Computed values

With Stillinger-Weber (force field), we obtain for rhombohedral CdS3Te2Zn4 (space group R3m, no. 160) a unit cell volume (hexagonal axes) of 726.7 Å³ and a number of formula units Z of 3.

With r2SCAN+rVV10, we obtain for rhombohedral Br6HgRb2Sn (space group R-3, no. 148) a unit cell volume (hexagonal axes, Z = 3) of 1042 Å³ and a volume per atom of 34.75 Å³.

Calculations on triclinic C10H8I3InO2 (space group P-1, no. 2) with r2SCAN+rVV10 yield a unit cell volume of 750.7 Å³ and a number of formula units Z of 2.

With AM05, we obtain for hexagonal Cr3Ta4 (space group P6/mmm, no. 191) a unit cell volume of 105.2 Å³ and a number of formula units Z of 1.

With rigid-ion Morse (force field), we obtain for β-quartz GeO2 a unit cell volume (9 atoms) of 153.8 Å³.

With r2SCAN, we obtain for BaSnSb2S6 (space group C2/c) a unit cell volume of 1188 Å³ and a number of atoms in the cell of 40.

Calculations on hcp Pd (space group P6_3/mmc, no. 194) with PBE yield a unit cell volume of 30.82 Å³, a number of atoms in the cell of 2 and a volume per atom of 15.41 Å³.

With r2SCAN+rVV10, we obtain for C7H14Ag2N4S2 (space group P-1) a unit cell volume (Z = 2) of 604.4 Å³.

Calculations on trigonal GaIn2N3 (space group P-3m1, no. 164) with PET-OMat-S (machine-learned potential) yield a unit cell volume (Z = 1) of 71.77 Å³.

Calculations on orthorhombic IrNbPtTa5 (space group Pmm2, no. 25) with PET-OMat-S (machine-learned potential) yield a unit cell volume (8 atoms) of 139.0 Å³ and a volume per atom of 17.37 Å³.

With PET-OMAD-S (machine-learned potential), we obtain for tetragonal GeO8Sn3 (space group P-4m2, no. 115) a unit cell volume of 155.4 Å³ and a number of atoms in the cell of 12.

With rVV10, we obtain for CO2-III (space group Cmce, no. 64) a unit cell volume of 164.2 Å³ and a number of formula units Z of 4.

With r2SCAN, we obtain for tetragonal GeHf2 (space group I4/mcm, no. 140) a unit cell volume (12 atoms) of 229.4 Å³.

Calculations on trigonal Cs4O6SeW (space group P3, no. 143) with PBE yield a unit cell volume of 344.0 Å³, a number of atoms in the cell of 12 and a volume per atom of 28.67 Å³.

With r2SCAN+rVV10, we obtain for Mg(HSO4)2·H2O (space group P21/c) a unit cell volume of 624.0 Å³ and a number of atoms in the cell of 64.

Calculations on orthorhombic O8U3 (space group Ama2, no. 40) with r2SCAN+U yield a unit cell volume (Z = 4) of 672.3 Å³.

With r2SCAN+rVV10, we obtain for rhombohedral BrNTi (space group R-3m, no. 166) a unit cell volume (hexagonal axes, Z = 6) of 290.8 Å³.

Calculations on Fe5Pd7 (space group C2/m) with r2SCAN yield a unit cell volume (24 atoms) of 335.8 Å³.

With MACE-MPA-0 (machine-learned potential), we obtain for PtNi4In (space group P-6m2) a unit cell volume (Z = 1) of 80.31 Å³ and a volume per atom of 13.38 Å³.

Calculations on LaOI (space group P4/nmm) with BEEF-vdW yield a unit cell volume of 172.4 Å³, a number of atoms in the cell of 6 and a volume per atom of 28.74 Å³.

Calculations on orthorhombic O8SiZr3 (space group Cmmm, no. 65) with PBEsol yield a unit cell volume (24 atoms) of 274.0 Å³.

Calculations on Au2Ag8In (space group C2/m) with r2SCAN yield a unit cell volume of 389.4 Å³ and a number of atoms in the cell of 22.

With LDA, we obtain for rhombohedral GeIr4Si3 (space group R3, no. 146) a unit cell volume (hexagonal axes) of 321.6 Å³, a number of formula units Z of 3 and a volume per atom of 13.40 Å³.

Calculations on cadmium dolomite (C2CdMgO6) with PET-OMat-S (machine-learned potential) yield a unit cell volume (hexagonal axes) of 323.3 Å³, a number of atoms in the cell of 30 and a volume per atom of 10.78 Å³.